Computed values

Within r²SCAN+rVV10, orthorhombic perovskite SrRuO$_3$(010)/β-SiB$_3$(110) (remark: this method failed a lab check: work of separation) is found to have a separation work of 3.77 J/m2.
Within r²SCAN+rVV10, I41/amd Sn(101) on P-3m1 PtTe2(0001), fit 2 is found to have a separation work of 0.630 J/m2, a minimum atom–atom distance between film and substrate of 2.98 angstrom and a contact potential difference Φ(Sn) − Φ(PtTe$_2$) of -0.102 eV.
Within r²SCAN+rVV10, a film of Zn(0001) on V-terminated V$_3$Si(111) is found to have an ideal work of separation (W$_{sep}$) of 3.20 J/m2, a contact angle (CA) of 0 deg and an interface spacing of 1.82 angstrom.
Within r²SCAN+rVV10, cubic Fe(110)/tetragonal AlGaAs$_2$(112) [zincblende (110)], coincidence cell 2 (remark: this method failed a lab check: work of separation) is found to have a separation work of 2.63 J/m2.
P3121 Te(10-10) on C2/m Ga4GeO8(001) was studied in r²SCAN+rVV10, where its separation work equals 0.369 J/m2, its minimum atom–atom distance between film and substrate equals 2.91 angstrom and its dipole-induced potential shift at the interface equals -0.461 eV.
Within r²SCAN+rVV10, cubic YSe(100)/tetragonal Fe$_2$B(101) is found to have a separation work of 1.99 J/m2, a minimum atom–atom distance between film and substrate of 2.59 angstrom and a contact potential difference Φ(YSe) − Φ(Fe$_2$B) of -1.55 eV.
tetragonal ZnGa$_2$S$_4$(100)/cubic ZnS(100) was studied in r²SCAN+rVV10, where its separation work equals 1.89 J/m2, its minimum atom–atom distance between film and substrate equals 2.23 angstrom and its dipole-induced potential shift at the interface equals -0.58 eV.
Cmcm InBr(010) on Fm-3m SnTe(100) was studied in r²SCAN+rVV10, where its separation work equals 0.414 J/m2, its minimum atom–atom distance between film and substrate equals 3.43 angstrom and its dipole-induced potential shift at the interface equals -0.278 eV.
cubic CuBr(110)/tetragonal AlInP$_2$(112) [zincblende (110)], coincidence cell 2 was studied in r²SCAN+rVV10, where its separation work equals 1.15 J/m2, its d$_{min}$ across the interface equals 2.17 angstrom and its dipole-induced energy shift at the interface equals -0.16 eV.
monoclinic TaTe$_2$(20-1)/body-centered cubic Nb(110) was studied in r²SCAN+rVV10, where its separation work equals 1.81 J/m2, its minimum atom–atom distance between film and substrate equals 2.69 angstrom and its contact potential difference Φ(TaTe$_2$) − Φ(Nb) equals 0.21 eV.
Within r²SCAN+rVV10, face-centered cubic Au(111)/hexagonal MoS$_2$(0001) (remark: this method failed a lab check: work of separation) is found to have a separation work of 0.611 J/m2.
cubic RbCl(100)/tetragonal Ca$_4$Sb$_2$O(001), coincidence cell 2 was studied in r²SCAN+rVV10, where its separation work equals 0.248 J/m2, its minimum atom–atom distance between film and substrate equals 2.92 angstrom and its dipole-induced potential shift at the interface equals -1.36 eV.
hexagonal Mg(0001)/hexagonal Hf$_3$Al$_3$C$_5$(0001) was studied in r²SCAN+rVV10, where its separation work equals 1.92 J/m2, its minimum atom–atom distance between film and substrate equals 2.80 angstrom and its contact potential difference Φ(Mg) − Φ(Hf$_3$Al$_3$C$_5$) equals 0.607 eV.
Within r²SCAN+rVV10, Ag(001) on TeO2(100) (paratellurite structure) (remark: this method failed a lab check: a work of adhesion's change between two substrates) is found to have an ideal work of separation (W$_{sep}$) of 0.47 J/m2, a W$_{ad}$ (capped at 2γ_metal) of 0.47 J/m2 and a contact angle (CA) of 130 deg.
monoclinic Sr$_2$B$_2$O$_5$(001)/cubic GaP(110) was studied in r²SCAN+rVV10, where its separation work equals 1.19 J/m2, its minimum atom–atom distance between film and substrate equals 2.01 angstrom and its dipole-induced potential shift at the interface equals -3.39 eV.
Within r²SCAN+rVV10, tetragonal CoPt(101)/orthorhombic FeB(001) is found to have a separation work of 3.97 J/m2, a minimum atom–atom distance between film and substrate of 2.06 angstrom and a contact potential difference Φ(CoPt) − Φ(FeB) of 0.473 eV.
tetragonal TaO$_2$(100)/cubic Pd$_3$Sn(111) was studied in r²SCAN+rVV10, where its separation work equals 1.37 J/m2, its minimum atom–atom distance between film and substrate equals 2.39 angstrom and its contact potential difference Φ(TaO$_2$) − Φ(Pd$_3$Sn) equals -0.33 eV.
Fm-3m Cu(110) on Fm-3m Co(110), fit 3 was studied in r²SCAN+rVV10, where its separation work equals 4.73 J/m2, its minimum atom–atom distance between film and substrate equals 2.50 angstrom and its contact potential difference Φ(Cu) − Φ(Co) equals -0.0393 eV.
Within r²SCAN+rVV10, a film of Pt(111) on VSi$_2$(11−21) (remark: this method failed its lab check) is found to have an ideal work of separation (W$_{sep}$) of 4.46 J/m2, a W$_{ad}$ (capped at 2γ_metal) of 4.20 J/m2 and a contact angle (CA) of 0 deg.
Within r²SCAN+rVV10, cubic Pd$_{16}$S$_7$(110)/monoclinic ZrSe$_3$(001) (remark: this method failed a lab check: work of separation) is found to have a separation work of 1.21 J/m2.
Within r²SCAN+rVV10, tetragonal AlGaAs$_2$(112) [zincblende (110)]/rutile-type CoF$_2$(100) is found to have a separation work of 1.04 J/m2, a minimum atom–atom distance between film and substrate of 1.77 angstrom and a dipole-induced potential shift at the interface of 0.315 eV.
monoclinic Pd$_5$B$_2$(11-1)/hexagonal MnSb(10-10) was studied in r²SCAN+rVV10, where its separation work equals 2.17 J/m2, its minimum atom–atom distance between film and substrate equals 2.09 angstrom and its contact potential difference Φ(Pd$_5$B$_2$) − Φ(MnSb) equals 0.201 eV.
Within r²SCAN+rVV10, I4/mmm Y2BiO2(001) on Fm-3m PbS(100) (remark: this method failed a lab check: work of separation) is found to have a separation work of 2.12 J/m2.
hexagonal Hf(10-10)/monoclinic Nb$_2$Se$_3$(10-1) was studied in r²SCAN+rVV10, where its separation work equals 2.35 J/m2, its minimum atom–atom distance between film and substrate equals 2.61 angstrom and its contact potential difference Φ(Hf) − Φ(Nb$_2$Se$_3$) equals -0.791 eV.
Within r²SCAN+rVV10, Cu3Au-type NbIr$_3$(100)/cubic TaIr$_3$(100), coincidence cell 3 is found to have a separation work of 7.91 J/m2, a minimum atom–atom distance between film and substrate of 2.75 angstrom and a contact potential difference Φ(NbIr$_3$) − Φ(TaIr$_3$) of -0.0618 eV.
Within r²SCAN+rVV10, rhombohedral CdCl$_2$(0001)/tetragonal SnO$_2$(100) is found to have a separation work of 0.237 J/m2, a minimum atom–atom distance between film and substrate of 3.09 angstrom and a dipole-induced potential shift at the interface of -0.306 eV.
Within r²SCAN+rVV10, monoclinic Ta$_2$O$_5$(100)/hexagonal MoSe$_2$(0001) is found to have a separation work of 0.43 J/m2, a minimum atom–atom distance between film and substrate of 3.06 angstrom and a dipole-induced potential shift at the interface of 0.33 eV.
rhombohedral Sr$_2$NBr(0001)/CrVO4-type InVO$_4$(010) was studied in r²SCAN+rVV10, where its separation work equals 1.05 J/m2, its minimum atom–atom distance between film and substrate equals 2.50 angstrom and its dipole-induced potential shift at the interface equals -0.78 eV.
Within r²SCAN+rVV10, bcc Cr(100)/tetragonal Ba$_2$CaWO$_6$(001) (remark: this method failed a lab check: work of separation) is found to have a separation work of 2.60 J/m2.
Within r²SCAN+rVV10, rock-salt ThGe(100)/zircon-type ZrSiO$_4$(110) (remark: this method failed a lab check: work of separation) is found to have a separation work of 1.04 J/m2.
Within r²SCAN+rVV10, rhombohedral InSe(0001)/orthorhombic GeS(001) is found to have a separation work of 0.20 J/m2, a minimum atom–atom distance between film and substrate of 3.31 angstrom and a dipole-induced potential shift at the interface of 0.00 eV.
Within r²SCAN+rVV10, tetragonal MoB(001)/cubic TiN(100) is found to have a separation work of 3.43 J/m2, a minimum atom–atom distance between film and substrate of 2.16 angstrom and a contact potential difference Φ(MoB) − Φ(TiN) of 1.98 eV.